formula & symmetry & case & theory & remark & result \\
\hline
Ta$_{2}$Nb$_{2}$VC$_{5}$ & R3m, #160 & +1.5% biaxial strain in the (0001) plane & PBEsol & - & electronic density of states near the Fermi level (within about 0.2 eV) 0.378 states/eV per atom; average of the two in-plane principal stresses (tension taken as positive) 8.473 GPa \\
Hf$_{2}$C & P-31m, #162 & on the lattice of Nb2C & r²SCAN & - & electronic density of states near the Fermi level (within about 0.2 eV) 0.797 states/eV per atom \\
Mg$_{3}$La$_{3}$Pt$_{2}$Pd & P-62m, #189 & - & SCAN & - & electronic density of states near the Fermi level (within about 0.2 eV) 0.733 states/eV per atom \\
Ti2PtNi2 & P4/mbm & (100) surface, 13.4 Å film & vdW-DF3-opt2 & - & electronic density of states near the Fermi level (within about 0.2 eV) 0.734 states/eV per atom \\
RhAl$_{8}$ & I4/mmm, #139 & - & HSEsol & - & electronic density of states near the Fermi level (within about 0.2 eV) 0.415 states/eV per atom \\
W2Ru3Ag3 & Amm2 & - & r2SCAN+SOC & - & electronic density of states near the Fermi level (within about 0.2 eV) 0.578 states/eV per atom \\
FeCo$_{4}$Pd$_{2}$Pt$_{3}$ & Pmm2, #25 & at 10 GPa & vdW-DF2 & - & electronic density of states near the Fermi level (within about 0.2 eV) 1.037 states/eV per atom; spin polarization near E$_{F}$ -58.17 %; maximum local spin moment 2.753 μ_B \\
BaPt$_{2}$P & I4$_{1}$/amd, #141 & +1.5% biaxial strain in the (110) plane & HSE06 & - & electronic density of states near the Fermi level (within about 0.2 eV) 0.220 states/eV per atom; strain energy 3.790 meV atom⁻¹; average of the two in-plane principal stresses (tension taken as positive) 1.594 GPa \\
Ta$_{3}$Zr$_{2}$CN$_{4}$ & P3m1, #156 & on the lattice of Ta3Nb2CN4 & PBEsol & - & electronic density of states near the Fermi level (within about 0.2 eV) 0.473 states/eV per atom \\
ZrB & Cmcm & - & revTPSS & - & electronic density of states near the Fermi level (within about 0.2 eV) 0.733 states/eV per atom; average electron speed at the Fermi level 3.574 10⁵ m/s \\
NbRuCoPt & Pmmm, #47 & - & BEEF-vdW & - & electronic density of states near the Fermi level (within about 0.2 eV) 0.752 states/eV per atom; average electron speed at the Fermi level 3.702 10⁵ m/s \\
Eu$_{2}$Au$_{4}$AgSn$_{3}$ & P-4m2, #115 & - & PBEsol & doubtful & electronic density of states near the Fermi level (within about 0.2 eV) 1.141 states/eV per atom \\
Zr$_{2}$VAlN$_{2}$ & Imm2, #44 & - & HSE06 & doubtful: the average over energy may be far from the value at the Fermi level itself, and can even change the other way & electronic density of states near the Fermi level (within about 0.2 eV) 0.513 states/eV per atom \\
CuMg$_{3}$O$_{4}$ & R-3m, #166 & on the lattice of CdMg3O4 & vdW-DF-C09 & - & electronic density of states near the Fermi level (within about 0.2 eV) 0.516 states/eV per atom; spin polarization near E$_{F}$ -99.94 %; maximum local spin moment 0.570 μ_B \\
V$_{5}$Ir & Cmmm, #65 & - & HSE06 & - & electronic density of states near the Fermi level (within about 0.2 eV) 0.526 states/eV per atom \\
MoCoSi (110) surface & F-43m, #216 & 9.7 Å film & PBEsol & - & electronic density of states near the Fermi level (within about 0.2 eV) 0.762 states/eV per atom; maximum local spin moment 0.000 μ_B \\